First-principles data

At the r2SCAN+rVV10 level, PbSi2O6 (P-31m, #162) shows a calculated electronic band gap of 1.64 eV.
At the HSEsol level, Ru2AgNi3 (Pm, #6) shows a calculated electronic band gap of 0.00 eV.
At the r2SCAN+rVV10 level, C8H8BF2LiN2O4 (P21/m) shows a calculated electronic band gap of 4.21 eV.
According to DFT (LDA), ordered Ge2.5Si1.5C3 (Cm, #8) (-2% equibiaxial strain in (001)) has a calculated electronic band gap of 0.00 eV.
At the DFT (LDA) level, the (110) surface plane of Mg2AuAg (Fm-3m, #225) (6.9 Å thick) shows a calculated electronic band gap of 0.00 eV.
At the r2SCAN+rVV10 level, PtS2 (platinum disulphide) (Cmmm, #65) shows a calculated electronic band gap of 0.00 eV. Experiment gives PtS2 (P-3m1) a band gap of 0.95 eV.
According to vdW-DF-cx, ordered CuHgScTe0.5S2.5 (P1, #1) has a calculated electronic band gap of 0.79 eV.
According to DFT-HSE06, Sr2MnCl6 (P21/c, #14) has a calculated electronic band gap of 5.21 eV.
At the DFT (LDA) level, HfPt2 (Cmcm, #63) shows a calculated electronic band gap of 0.00 eV.
At the M06-2X level, C6H3I3 (C2/c) shows a calculated electronic band gap of 5.83 eV.
At the DFT-r2SCAN level, Fe3CoNi4 (P4/mmm) shows a calculated electronic band gap of 0.00 eV.
At the DFT-HSE06 level, CsDy2Cu3S5 (Cmcm, #63) (remark: 4f levels left out) shows a calculated electronic band gap of 2.43 eV.
At the MGGAC level, Cu2As2SeS (P21/c) (2 + 2 superlattice) (remark: doubtful: the gap is so narrow that the bands may be crossed or inverted) shows a calculated electronic band gap of 0.11 eV.
At the DFT-r2SCAN level, Sc3V3CH (Cm, #8) shows a calculated electronic band gap of 0.00 eV.
According to DFT-PBEsol, Ca3Zn3Cd (Imm2, #44) has a calculated electronic band gap of 0.00 eV.
According to DFT-HSE06, K4As3 (Cmcm) has a calculated electronic band gap of 0.59 eV.
At the DFT-HSE06 level, Cs2LiMgInSn3 (C2/m, #12) shows a calculated electronic band gap of 0.62 eV.
According to DFT-r2SCAN, Zr3Co2Cu3 (P-62m) (-1.5% uniaxial strain along [0001]) has a calculated electronic band gap of 0.00 eV.
At the DFT-HSE06 level, CuNiTeO6 (P42nm, #102) shows a calculated electronic band gap of 1.49 eV.
According to DD-r2SCANH, KNa2BN2 (I4/mmm) has a calculated electronic band gap of 4.53 eV.
At the DFT-HSE06 level, the (11-20) surface plane of InAl2P2Sb (P3m1, #156) (8.1 Å thick) shows a calculated electronic band gap of 1.38 eV.
At the DFT-HSE06 level, Ba8Au2S (C2/m, #12) shows a calculated electronic band gap of 0.00 eV.
According to DFT-r2SCAN, BaSr2MoSe6 (Pca21) has a calculated electronic band gap of 0.55 eV.
At the DFT-HSE06 level, TlSb4F13 (I-4) shows a calculated electronic band gap of 6.03 eV.
At the G0W0 with spin-orbit coupling level, PbO (plumbous oxide) (Pcca, #54) shows a calculated electronic band gap of 2.63 eV. In experiments on PbO (tetragonal, P4/nmm), the band gap is 1.9 eV (indirect).
At the r2SCAN+D3(BJ) level, C2Cl4N3As (Cmcm, #63) shows a calculated electronic band gap of 3.30 eV.
According to DFT-HSE06, Cs2NaTiF6 (C2/m) has a calculated electronic band gap of 3.26 eV.
At the DFT-r2SCAN level, VWMo14 (Cmmm, #65) shows a calculated electronic band gap of 0.00 eV.
At the DFT-PBEsol level, Ti6FeRuRh4 (I4/mmm, #139) shows a calculated electronic band gap of 0.00 eV.
According to DD-r2SCANH with spin-orbit coupling, Tl5Sb10As3S22 (P1, #1) has a calculated electronic band gap of 2.19 eV.
According to DFT-r2SCAN, BaPd3Au2 (P6/mmm, #191) has a calculated electronic band gap of 0.00 eV.
According to DFT-HSE06, ScNb2Al4 (I4/mmm, #139) has a calculated electronic band gap of 0.00 eV.